First-principles data

DFT-r2SCAN predicts that Li2CdSnS4 (space group I-42m) has a unit cell volume (16 atoms) of 363.0 Å³ and a volume per atom of 22.69 Å³. rev-vdW-DF2 predicts that Na2ZrBr6 (space group R-3) has a unit cell volume (hexagonal axes, Z = 3) of 817.3 Å³. optB88-vdW gives RbPbIrH6 (space group P3m1) a unit cell volume of 128.6 Å³, a number of formula units Z of 1 and a volume per atom of 14.29 Å³. DFT-r2SCAN gives Ca2C3 (space group Pnnm) a unit cell volume of 170.3 Å³ and a number of formula units Z of 2. DFT-PBEsol gives InB3AsSb3 (space group Amm2) a unit cell volume (Z = 2) of 327.9 Å³ and a volume per atom of 20.49 Å³. HSEsol predicts that Y4FeZn3 (space group P4/mmm) (remark: doubtful: the cell isn't fully relaxed) has a unit cell volume (Z = 1) of 178.3 Å³. DFT-PBEsol gives PbB2C2 (space group I4/mcm) a unit cell volume (Z = 4) of 250.0 Å³. DFT-r2SCAN predicts that YRuP (space group Pnma) has a unit cell volume of 204.7 Å³ and a number of atoms in the cell of 12.